Computed values

rhombohedral Sc2SnP in R-3m, rhombohedral by DFT-r2SCAN => net magnetisation per formula unit 0.00 μB
tetragonal Ag4Zn in I4/m, tetragonal by DFT-r2SCAN => net magnetisation per formula unit 0.00 μB
hexagonal Co6TiSiGe5 in P6mm, hexagonal by DFT (LDA) => net magnetisation per formula unit 0.00 μB
orthorhombic CsErHgSe3 in Cmcm, orthorhombic by HSEsol (remark: 4f moments left out) => net magnetisation per formula unit 0.00 μB
orthorhombic Cr2FeCo3Ga2C2 in Fmmm, orthorhombic by DFT-PBEsol (remark: another spin order may be lower) => net magnetisation per formula unit 6.23 μB
tetragonal LaMnRuSi2 in I-4m2, tetragonal by DFT-PBEsol => net magnetisation per formula unit 2.51 μB
monoclinic Mg3Co3(AsO4)4 in P2_1/c, monoclinic by r2SCAN+U => net magnetisation per formula unit 0.00 μB
orthorhombic TlCoO3 in Pnma, orthorhombic by r2SCAN+U => net magnetisation per formula unit 0.00 μB